Simulation summary

Ag(111) deposited on Mg2Sn(111) was studied in r²SCAN+rVV10, where its shortest distance across equals 2.72 Å and its interface dipole equals 1.52 eV.
Holes in half-Heusler TiIrSb (F-43m) was studied in r²SCAN with spin–orbit coupling (remark: The undoped crystal's own electrons and holes change the coefficient by 10 μV/K or more up to 10¹⁹ per cm³ at 900 K, and the second set's often at heavier doping and lower temperature too. Those values hang on the gap, and on giving electrons and holes the same relaxation time. HSE06 gives these bands a gap of 1.59 eV), where its highest power factor over relaxation time (300 K) equals 9.8 ×10¹⁰ W/(m K² s), its highest power factor over relaxation time (600 K) equals 37 ×10¹⁰ W/(m K² s) and its highest power factor over relaxation time (900 K) equals 71 ×10¹⁰ W/(m K² s).
Within r²SCAN+rVV10, potassium iron sulfide (K6FeS4) (P6_3mc) is found to have a formation energy of -1.19 eV per atom.
Within MACE-MPA-0 (machine-learned potential), zinc indium gallium oxide (Zn4InGaO7) (P6_3/mmc) (+2.4% biaxial strain parallel to (0001)) is found to have a volume of 12.7 Å³ per atom.
Within HSE06 with spin–orbit coupling, Ti2TeSe6 (C2/m) is found to have a undoped conductivity over relaxation time (best conducting, 300 K) of 0.0026 ×10¹⁸ per Ω m s, a undoped conductivity over relaxation time (best conducting, 600 K) of 0.25 ×10¹⁸ per Ω m s, a undoped conductivity over relaxation time (best conducting, 900 K) of 1.5 ×10¹⁸ per Ω m s, a undoped conductivity over relaxation time (second, 300 K) of 0.0018 ×10¹⁸ per Ω m s, a undoped conductivity over relaxation time (second, 600 K) of 0.22 ×10¹⁸ per Ω m s and a undoped conductivity over relaxation time (second, 900 K) of 1.4 ×10¹⁸ per Ω m s.
Within r2SCAN, scandium hafnium niobium carbide (ScHf2NbC4) (P2/m) is found to have an absorption of a small sphere in water (400 to 700 nm) of 15 μm²/μm³ and an absorption of a small sphere in water (700 to 1350 nm) of 6.2 μm²/μm³.
the Nb-Ir-In compound Nb3Ir2In3 (P-62m) was studied in r2SCAN, where its mean interband ε2 from 800 to 2500 nm equals 48.
gadolinium tantalate (Cmc2_1) was studied in r2SCAN, where its electrons per atom (filled shells, O 2p) equals 4.9 and its band centre from the valence band top (filled shells, O 2p) equals -2.14 eV.
Within r²SCAN and r²SCAN+rVV10, potassium sodium indium arsenide (K2NaInAs2) (Ibam) is found to have a static dielectric constant of 11.7.
CoRh2InB (P4/mmm) was studied in r2SCAN, where its volume equals 13.3 Å³ per atom.
the Pt-Ag-Au compound PtAg6Au5 (C2/m) was studied in r2SCAN, where its interband ε2 (0.5 eV) equals 94, its interband ε2 (0.75 eV) equals 26, its interband ε2 (1 eV) equals 9.8, its interband ε2 (1.25 eV) equals 5.9, its interband ε2 (1.5 eV) equals 5.2 and its interband ε2 (2 eV) equals 7.0.
Within r²SCAN+rVV10, hexagonal NbN(10-12) deposited on AgIn5Se8(001), coincidence cell 2 (remark: this method failed a lab check: work of separation) is found to have a work of separation of 2.80 J/m².